| Crystal | Symmetry | Method | Remark | Result |
|---|---|---|---|---|
| rhombohedral bismuth triiodide | - | r2SCAN with spin–orbit coupling | - | ratio of a-axis electrical conductivity to relaxation time at 900 K without doping 0.0013 ×10¹⁸ per Ω m s; undoped electrical conductivity over relaxation time along the c axis at 900 K 0.00049 ×10¹⁸ per Ω m s |
| silver orthosilicate (Ag₄SiO₄) | P4₂/n | HSE06 with spin–orbit coupling | - | σ/τ at zero doping and T = 900 K 7.1e-05 ×10¹⁸ per Ω m s |
| CdKSb | P4/nmm | r2SCAN with spin–orbit coupling | The undoped crystal's own electrons and holes change the coefficient by 10 μV/K or more up to 10²⁰ per cm³ at 300 K, up to 10²⁰ at 600 K and up to 10²⁰ at 900 K, and the second set's often at heavier doping and lower temperature too. Those values, of which some even have their sign reversed, hang on the gap, and on giving electrons and holes the same relaxation time. r2SCAN usually makes a gap too narrow. HSE06 gives these bands a gap of 0.14 eV | ratio of a-axis electrical conductivity to relaxation time at 300 K without doping 7.4 ×10¹⁸ per Ω m s; ratio of a-axis electrical conductivity to relaxation time at 600 K without doping 13 ×10¹⁸ per Ω m s; ratio of a-axis electrical conductivity to relaxation time at 900 K without doping 19 ×10¹⁸ per Ω m s |
| Bi₃O₂S₃ | I4/mmm | r2SCAN with spin–orbit coupling | The undoped crystal's own electrons and holes change the coefficient by 10 μV/K or more up to 10¹⁹ per cm³ at 300 K, up to 10²⁰ at 600 K and up to 10²¹ at 900 K, and the second set's often at heavier doping and lower temperature too. Those values, of which some even have their sign reversed, hang on the gap, and on giving electrons and holes the same relaxation time. r2SCAN usually makes a gap too narrow. HSE06 gives these bands a gap of 0.36 eV | σ/τ at zero doping and T = 300 K 0.86 ×10¹⁸ per Ω m s; σ/τ at zero doping and T = 600 K 4.9 ×10¹⁸ per Ω m s; σ/τ at zero doping and T = 900 K 10 ×10¹⁸ per Ω m s |
| wurtz-stannite Ag₂CdGeS₄ | - | HSE06 with spin–orbit coupling | - | σ/τ at zero doping and T = 900 K 0.00010 ×10¹⁸ per Ω m s |
| ordered Ge₀.₁₈₇₅Si₀.₈₁₂₅ | P1 | HSE06 with spin–orbit coupling | - | intrinsic conductivity per unit relaxation time (σ/τ) along the best-conducting principal axis at T = 600 K 0.00038 ×10¹⁸ per Ω m s; intrinsic conductivity per unit relaxation time (σ/τ) along the best-conducting principal axis at T = 900 K 0.022 ×10¹⁸ per Ω m s; second-largest principal value of intrinsic σ/τ at 600 K 0.00035 ×10¹⁸ per Ω m s; second-largest principal value of intrinsic σ/τ at 900 K 0.021 ×10¹⁸ per Ω m s; undoped σ/τ along the least conducting axis at 600 K 0.00035 ×10¹⁸ per Ω m s; undoped σ/τ along the least conducting axis at 900 K 0.020 ×10¹⁸ per Ω m s |
| Heusler Ru₂SiTi | - | r2SCAN with spin–orbit coupling | The undoped crystal's own electrons and holes change the coefficient by 10 μV/K or more up to 10¹⁹ per cm³ at 300 K, up to 10¹⁹ at 600 K and up to 10²⁰ at 900 K, and the second set's often at heavier doping and lower temperature too. Those values hang on the gap, and on giving electrons and holes the same relaxation time. HSE06 gives these bands a gap of 0.71 eV | σ/τ at zero doping and T = 300 K 0.42 ×10¹⁸ per Ω m s; σ/τ at zero doping and T = 600 K 2.4 ×10¹⁸ per Ω m s; σ/τ at zero doping and T = 900 K 5.7 ×10¹⁸ per Ω m s |
| As₃Ga₂In | Cc | HSE06 with spin–orbit coupling | - | σ/τ at zero doping and T = 600 K 0.00042 ×10¹⁸ per Ω m s; σ/τ at zero doping and T = 900 K 0.015 ×10¹⁸ per Ω m s |
| wurtzite cadmium oxide | - | HSE06 with spin–orbit coupling | - | σ/τ at zero doping and T = 600 K 0.00014 ×10¹⁸ per Ω m s; σ/τ at zero doping and T = 900 K 0.0092 ×10¹⁸ per Ω m s |
| AuGeSc | P6₃mc | r2SCAN with spin–orbit coupling | The undoped crystal's own electrons and holes change the coefficient by 10 μV/K or more up to 10²⁰ per cm³ at 300 K, up to 10²⁰ at 600 K and up to 10²⁰ at 900 K, and the second set's often at heavier doping and lower temperature too. Those values, of which some even have their sign reversed, hang on the overlap, and on giving electrons and holes the same relaxation time. r2SCAN can close a real gap. HSE06 gives these bands no gap | σ/τ at zero doping and T = 300 K 26 ×10¹⁸ per Ω m s; σ/τ at zero doping and T = 600 K 32 ×10¹⁸ per Ω m s; σ/τ at zero doping and T = 900 K 38 ×10¹⁸ per Ω m s |
| Bi₃S₆Sc | R3̄ | HSE06 with spin–orbit coupling | - | σ/τ at zero doping and T = 900 K 0.00018 ×10¹⁸ per Ω m s |
| As₄CdIn₂Sn | I4̄2m | HSE06 with spin–orbit coupling | - | σ/τ at zero doping and T = 300 K 0.0026 ×10¹⁸ per Ω m s; σ/τ at zero doping and T = 600 K 0.13 ×10¹⁸ per Ω m s; σ/τ at zero doping and T = 900 K 0.57 ×10¹⁸ per Ω m s |
| Cs2Ni3S4 | P63/mmc | r2SCAN with spin–orbit coupling | The undoped crystal's own electrons and holes change the coefficient by 10 μV/K or more up to 10¹⁹ per cm³ at 900 K, and the second set's often at heavier doping and lower temperature too. Those values, of which some even have their sign reversed, hang on the gap, and on giving electrons and holes the same relaxation time. r2SCAN usually makes a gap too narrow | ratio of a-axis electrical conductivity to relaxation time at 600 K without doping 0.00063 ×10¹⁸ per Ω m s; ratio of a-axis electrical conductivity to relaxation time at 900 K without doping 0.034 ×10¹⁸ per Ω m s |
| AgAlHg₂Se₄ | I4̄2m | HSE06 with spin–orbit coupling | - | ratio of a-axis electrical conductivity to relaxation time at 600 K without doping 0.00071 ×10¹⁸ per Ω m s; ratio of a-axis electrical conductivity to relaxation time at 900 K without doping 0.027 ×10¹⁸ per Ω m s; undoped electrical conductivity over relaxation time along the c axis at 600 K 0.00066 ×10¹⁸ per Ω m s; undoped electrical conductivity over relaxation time along the c axis at 900 K 0.026 ×10¹⁸ per Ω m s |
| Ba₅BiO₂Sb | P4/mmm | HSE06 with spin–orbit coupling | - | ratio of a-axis electrical conductivity to relaxation time at 300 K without doping 2.7e-05 ×10¹⁸ per Ω m s; ratio of a-axis electrical conductivity to relaxation time at 600 K without doping 0.011 ×10¹⁸ per Ω m s; ratio of a-axis electrical conductivity to relaxation time at 900 K without doping 0.11 ×10¹⁸ per Ω m s; undoped electrical conductivity over relaxation time along the c axis at 300 K 4.4e-05 ×10¹⁸ per Ω m s; undoped electrical conductivity over relaxation time along the c axis at 600 K 0.022 ×10¹⁸ per Ω m s; undoped electrical conductivity over relaxation time along the c axis at 900 K 0.23 ×10¹⁸ per Ω m s |
| trigonal Se | P3121 | r2SCAN with spin–orbit coupling | The undoped crystal's own electrons and holes change the coefficient by 10 μV/K or more up to 10¹⁸ per cm³ at 900 K, and the second set's often at heavier doping and lower temperature too. Those values hang on the gap, and on giving electrons and holes the same relaxation time. r2SCAN usually makes a gap too narrow. HSE06 gives these bands a gap of 1.54 eV | ratio of a-axis electrical conductivity to relaxation time at 600 K without doping 0.00035 ×10¹⁸ per Ω m s; ratio of a-axis electrical conductivity to relaxation time at 900 K without doping 0.017 ×10¹⁸ per Ω m s; undoped electrical conductivity over relaxation time along the c axis at 600 K 0.00082 ×10¹⁸ per Ω m s; undoped electrical conductivity over relaxation time along the c axis at 900 K 0.042 ×10¹⁸ per Ω m s |